Simulation summary

Formula & Symmetry & Theory & Result \\
\hline
Zr$_{9}$Pd$_{11}$ intermetallic & I4/m & r²SCAN & unit cell volume (Z = 2) 736.4 Å³ \\
GaInRh$_{2}$Fe$_{2}$Ti$_{2}$ & P$\bar{4}$m2 & r²SCAN & unit cell volume 115.7 Å³; number of formula units Z 1 \\
KNaPdTe2 & Imm2 & r²SCAN & unit cell volume (Z = 2) 304.1 Å³ \\
LiAg$_{2}$ intermetallic & P$\bar{3}$m1 & r2SCAN+rVV10 & unit cell volume 48.69 Å³; number of formula units Z 1; volume per atom 16.23 Å³ \\
low-cristobalite AlPO$_{4}$ & C222$_{1}$ & SevenNet-0 (machine-learned potential) & unit cell volume 379.7 Å³; number of formula units Z 4 \\
monoclinic ordered Rb$_{2}$Te$_{0.5}$Se$_{0.5}$S$_{2}$ & Cm, No. 8 & SevenNet-l3i5 (machine-learned potential) & unit cell volume 681.5 Å³; number of atoms in the cell 20 \\
Mg$_{2}$Pt$_{9}$Ni intermetallic & P4/mmm & TM & unit cell volume 175.2 Å³; number of formula units Z 1 \\
Cu$_{2}$K$_{3}$Br$_{2}$Cl$_{5}$ & I4/mmm & r2SCAN+U+rVV10 & unit cell volume (24 atoms) 591.1 Å³; volume per atom 24.63 Å³ \\
rock salt KCl & - & r²SCAN & unit cell volume (8 atoms) 248.1 Å³; volume per atom 31.02 Å³ \\
Na2MoO4 & Fd-3m & r2SCANh & unit cell volume (Z = 8) 739.8 Å³ \\
copper sulfide (CuS$_{2}$) & Pnnm & revPBE & unit cell volume 103.8 Å³; number of formula units Z 2 \\
cadmium hafnium nitride (CdHfN$_{2}$) & P3m1 & PET-OMAD-S+D3(BJ) (machine-learned potential) & unit cell volume (4 atoms) 52.35 Å³; volume per atom 13.09 Å³ \\
Ag5Zn3 & Amm2 & r²SCAN & unit cell volume (Z = 2) 257.5 Å³; volume per atom 16.09 Å³ \\
indium gallium arsenide (In$_{2}$GaAs$_{3}$) & I$\bar{4}$m2 & LDA & unit cell volume (12 atoms) 306.7 Å³; volume per atom 25.56 Å³ \\
Hf$_{2}$CuSn intermetallic & P4/mmm & HSE & unit cell volume 77.34 Å³; number of formula units Z 1 \\
calcium magnesium sulfide (CaMgS$_{2}$) & R$\bar{3}$m & GGA-PBEsol & unit cell volume (hexagonal axes) 237.5 Å³; number of formula units Z 3; volume per atom 19.79 Å³ \\